SrEuCa12 (R-3) was studied in GGA-PBEsol, where its unit cell volume (hexagonal axes) equals 1713 Å³, its number of atoms in the cell equals 42 and its volume per atom equals 40.78 Å³.
Within GGA-PBEsol, RuCo3Cu (R3m) is found to have a unit cell volume (hexagonal axes) of 170.3 Å³, a number of atoms in the cell of 15 and a volume per atom of 11.35 Å³.
Within r²SCAN-L, TlMgRhI6 (P312) is found to have a unit cell volume (9 atoms) of 348.0 Å³ and a volume per atom of 38.66 Å³.
Sr2LaGaV2O9 (C2) was studied in r²SCANh, where its unit cell volume equals 345.3 Å³, its number of atoms in the cell equals 30 and its volume per atom equals 11.51 Å³.
Within GFN1-xTB (tight binding), Ga5P4Sb (Cm) is found to have a unit cell volume of 471.7 Å³, a number of formula units Z of 2 and a volume per atom of 23.59 Å³.
CrTiO4 (Cmmm) was studied in r²SCAN+rVV10, where its unit cell volume equals 118.9 Å³ and its number of atoms in the cell equals 12.
Within r²SCAN+D3(BJ), GaBP2 (Cm) is found to have a unit cell volume of 367.5 Å³, a number of atoms in the cell of 24 and a volume per atom of 15.31 Å³.
Within r²SCAN+U+rVV10, CoB2O3F2 (R3) is found to have a unit cell volume (hexagonal axes, 24 atoms) of 247.2 Å³.
Within EAM (force field), PtCuAl3 (P3m1) is found to have a unit cell volume of 78.94 Å³, a number of formula units Z of 1 and a volume per atom of 15.79 Å³.
Zr3C2N (P-31m) was studied in GGA-PBEsol, where its unit cell volume (Z = 2) equals 149.0 Å³.
Within CHGNet 0.3.0 (machine-learned potential), RuNi3 (Pmmn) is found to have a unit cell volume (8 atoms) of 92.14 Å³.
Zn2HfGeO6 (R3) was studied in GGA-PBEsol, where its unit cell volume (hexagonal axes) equals 637.4 Å³, its number of atoms in the cell equals 60 and its volume per atom equals 10.62 Å³.
Within PET-OMat-S (machine-learned potential), Pb2Cd3SnS6 (P3m1) is found to have a unit cell volume (Z = 1) of 281.7 Å³.
In3Se3S (R-3m) was studied in PET-MAD-S 1.6 (machine-learned potential), where its unit cell volume (hexagonal axes) equals 1124 Å³ and its number of formula units Z equals 6.
PtAuNiGa (P4/nmm) was studied in HISS, where its unit cell volume equals 113.1 Å³ and its number of atoms in the cell equals 8.
Fe2B2O5 (P-1) was studied in BLYP, where its unit cell volume equals 187.2 Å³, its number of formula units Z equals 2 and its volume per atom equals 10.40 Å³.
Mn2V2O9 (Immm) was studied in r²SCAN+U, where its unit cell volume (Z = 2) equals 303.4 Å³.
Sb4N6S (Pnnm) was studied in SevenNet-0 (machine-learned potential), where its unit cell volume equals 473.7 Å³ and its number of atoms in the cell equals 22.
Within r²SCAN, Zr4CrN5 (R-3m) is found to have a unit cell volume (hexagonal axes, Z = 3) of 342.7 Å³.
Within GGA-PBEsol, Ba2Y2Li3Ag (I4mm) is found to have a unit cell volume of 472.5 Å³ and a number of atoms in the cell of 16.
Within r²SCAN, Y5Ir2O12 (C2/m) is found to have a unit cell volume (38 atoms) of 502.7 Å³.
Sr3Zn2Sn3 (Cmcm) was studied in r²SCAN, where its unit cell volume equals 909.1 Å³ and its number of formula units Z equals 4.
Within rev-vdW-DF2, Ge2PBr (Pmn21) is found to have a unit cell volume (8 atoms) of 187.4 Å³.
Within PET-OMat-S (machine-learned potential), Cs2BaPb2Te4 (C2/m) is found to have a unit cell volume of 836.9 Å³ and a number of atoms in the cell of 18.
FeTe (Fm-3m) was studied in CHGNet 0.3.0 (machine-learned potential) (remark: not the ground state), where its unit cell volume (Z = 4) equals 150.9 Å³ and its volume per atom equals 18.87 Å³.
Within r²SCAN, NaLaGe (P-62m) is found to have a unit cell volume (9 atoms) of 240.0 Å³.
Within GGA-PBEsol, rock-salt ThN (Fm-3m) is found to have a unit cell volume (Z = 4) of 134.6 Å³.
Within SevenNet-0 (machine-learned potential), Al3GaSe2S2Te2 (P1) is found to have a unit cell volume (10 atoms) of 284.8 Å³ and a volume per atom of 28.48 Å³.
NaLaFeN2 (I4mm) was studied in r²SCAN, where its unit cell volume (Z = 2) equals 169.9 Å³.
alpha-K2ZnBr4 was studied in r²SCAN+rVV10, where its unit cell volume (Z = 2) equals 447.3 Å³ and its volume per atom equals 31.95 Å³.
Within r²SCAN, LaYO3 (R-3) is found to have a unit cell volume (hexagonal axes) of 481.4 Å³ and a number of atoms in the cell of 30.
SnCd3Te4 (I-42m) was studied in PET-OMAD-S (machine-learned potential), where its unit cell volume (Z = 2) equals 589.2 Å³ and its volume per atom equals 36.82 Å³.